Simulation summary

We ran r²SCAN on Be4FeRu3Si4 (Imm2) and found that its cell volume V is 258.8 Å³ and its number of atoms in the cell is 24. We ran PBEsol on Fe3PtNi4 (P4/mmm, No. 123) and found that its cell volume V is 91.34 Å³, its number of atoms in the cell is 8 and its volume per atom is 11.42 Å³.